DFT results

Formula & Space group & Theory & Result \\
\hline
YGeS & P4/nmm & DFT-r2SCAN & average Bader volume of Y 14.5 Å³; average Bader volume of Ge 23.1 Å³; average Bader volume of S 25.2 Å³ \\
C$_{8}$H$_{12}$CoN$_{2}$O$_{4}$S & #26 & r2SCAN+rVV10 & average Bader volume of N 11.8 Å³; average Bader volume of H 5.7 Å³; average Bader volume of Co 9.7 Å³; average Bader volume of C 10.4 Å³; average Bader volume of O 14.7 Å³; average Bader volume of S 3.5 Å³ \\
lanthanum hydroxide oxide & #11 & DFT-r2SCAN & average Bader volume of La 19.0 Å³; average Bader volume of O 15.8 Å³; average Bader volume of H 3.1 Å³ \\
Y$_{3}$Pd$_{8}$Au & #160 & DFT-r2SCAN & average Bader volume of Y 15.1 Å³; average Bader volume of Pd 18.7 Å³; average Bader volume of Au 22.9 Å³ \\
BaAgB$_{3}$S$_{6}$ & #9 & DFT-r2SCAN & average Bader volume of Ag 23.2 Å³; average Bader volume of Ba 27.3 Å³; average Bader volume of B 4.5 Å³; average Bader volume of S 31.1 Å³ \\
Ti$_{3}$Pd$_{5}$ & #72 & DFT-r2SCAN & average Bader volume of Ti 9.8 Å³; average Bader volume of Pd 18.5 Å³ \\
SnMo$_{6}$Te$_{6}$ & #12 & r2SCAN+rVV10 & average Bader volume of Sn 25.9 Å³; average Bader volume of Mo 15.3 Å³; average Bader volume of Te 37.3 Å³ \\
CaLa$_{3}$N$_{4}$ & #221 & DFT-r2SCAN & average Bader volume of Ca 12.7 Å³; average Bader volume of La 19.7 Å³; average Bader volume of N 17.4 Å³ \\
SrSc$_{4}$ & #139 & DFT-r2SCAN & average Bader volume of Sc 28.7 Å³; average Bader volume of Sr 26.4 Å³ \\
La$_{2}$Ni$_{3}$GaGe$_{4}$ & #115 & DFT-r2SCAN & average Bader volume of La 20.8 Å³; average Bader volume of Ni 14.8 Å³; average Bader volume of Ga 16.2 Å³; average Bader volume of Ge 18.6 Å³ \\
Nb$_{3}$SI$_{4}$Cl$_{3}$ & #156 & r2SCAN+rVV10 & average Bader volume of Nb 14.1 Å³; average Bader volume of S 26.2 Å³; average Bader volume of I 38.1 Å³; average Bader volume of Cl 28.0 Å³ \\
Sc8Fe2In & Imm2 & DFT-r2SCAN & average Bader volume of Sc 14.6 Å³; average Bader volume of Fe 37.8 Å³; average Bader volume of In 40.8 Å³ \\
RaPaO$_{2}$N & #123 & DFT-r2SCAN & average Bader volume of Ra 27.2 Å³; average Bader volume of Pa 15.8 Å³; average Bader volume of O 14.6 Å³; average Bader volume of N 16.3 Å³ \\
NbRu3Al2 & P4/mmm & DFT-r2SCAN & average Bader volume of Nb 12.0 Å³; average Bader volume of Ru 20.6 Å³; average Bader volume of Al 5.7 Å³ \\
Ba$_{2}$Mg$_{3}$Si$_{4}$ & #12 & DFT-r2SCAN & average Bader volume of Ba 27.6 Å³; average Bader volume of Mg 7.7 Å³; average Bader volume of Si 35.0 Å³ \\
LiFe(SeO$_{4}$)Cl & #11 & r2SCAN+U & average Bader volume of Li 3.3 Å³; average Bader volume of Fe 10.1 Å³; average Bader volume of Se 8.1 Å³; average Bader volume of Cl 28.8 Å³; average Bader volume of O 15.9 Å³ \\
Rb$_{3}$CaCe$_{2}$Se$_{6}$ & #12 & r2SCAN+rVV10 & average Bader volume of Rb 28.7 Å³; average Bader volume of Ca 14.3 Å³; average Bader volume of Ce 20.4 Å³; average Bader volume of Se 39.9 Å³ \\
Cs$_{2}$CaPuCl$_{6}$ & #225 & r2SCAN+U & average Bader volume of Cs 41.9 Å³; average Bader volume of Ca 12.8 Å³; average Bader volume of Pu 23.4 Å³; average Bader volume of Cl 36.0 Å³ \\
WRh2Zn & P4/mmm & DFT-r2SCAN & average Bader volume of W 13.5 Å³; average Bader volume of Rh 15.7 Å³; average Bader volume of Zn 11.0 Å³ \\
ZrCuZn & #194 & DFT-r2SCAN & average Bader volume of Zr 15.0 Å³; average Bader volume of Cu 16.3 Å³; average Bader volume of Zn 16.1 Å³ \\
Ba$_{2}$SiO$_{2}$S$_{2}$ & #11 & DFT-r2SCAN & average Bader volume of Ba 25.2 Å³; average Bader volume of Si 4.0 Å³; average Bader volume of O 17.2 Å³; average Bader volume of S 33.0 Å³ \\
LiCa₂MnH₆ & Fm3̄m, No. 225 & DFT-r2SCAN & average Bader volume of Li 3.1 Å³; average Bader volume of Ca 12.7 Å³; average Bader volume of Mn 12.2 Å³; average Bader volume of H 8.2 Å³ \\
Mg$_{2}$Zr$_{3}$NiIr$_{2}$Al & #38 & DFT-r2SCAN & average Bader volume of Mg 6.1 Å³; average Bader volume of Zr 15.1 Å³; average Bader volume of Ni 29.7 Å³; average Bader volume of Ir 31.2 Å³; average Bader volume of Al 9.5 Å³ \\
Sr$_{2}$MgAg$_{3}$Sn$_{4}$ & #115 & DFT-r2SCAN & average Bader volume of Sr 21.0 Å³; average Bader volume of Mg 7.6 Å³; average Bader volume of Ag 26.0 Å³; average Bader volume of Sn 32.8 Å³ \\
Ce$_{2}$Pa$_{2}$O$_{7}$ & #227 & DFT-r2SCAN & average Bader volume of Ce 17.3 Å³; average Bader volume of Pa 18.8 Å³; average Bader volume of O 13.6 Å³ \\
Sc10RuPd3 & P63/mmc & DFT-r2SCAN & average Bader volume of Sc 14.8 Å³; average Bader volume of Ru 34.2 Å³; average Bader volume of Pd 31.9 Å³ \\
La$_{2}$CuPtO$_{6}$ & #11 & r2SCAN+U & average Bader volume of La 17.5 Å³; average Bader volume of Cu 8.6 Å³; average Bader volume of Pt 12.9 Å³; average Bader volume of O 11.6 Å³ \\
Hf2PdSb3 & P-4m2 & DFT-r2SCAN & average Bader volume of Hf 15.1 Å³; average Bader volume of Pd 20.2 Å³; average Bader volume of Sb 27.4 Å³ \\
SrNiIrP$_{2}$ & #119 & DFT-r2SCAN & average Bader volume of Sr 18.5 Å³; average Bader volume of Ni 11.9 Å³; average Bader volume of Ir 19.7 Å³; average Bader volume of P 19.8 Å³ \\
KCuO & #139 & DFT-r2SCAN & average Bader volume of K 20.9 Å³; average Bader volume of Cu 21.9 Å³; average Bader volume of O 15.2 Å³ \\
ScPt$_{2}$Sn & #59 & DFT-r2SCAN & average Bader volume of Sc 9.9 Å³; average Bader volume of Pt 21.6 Å³; average Bader volume of Sn 17.1 Å³ \\
Rb2NaGeBr5 & Cmc21 & r2SCAN+rVV10 & average Bader volume of Rb 28.4 Å³; average Bader volume of Na 10.4 Å³; average Bader volume of Ge 20.3 Å³; average Bader volume of Br 41.9 Å³ \\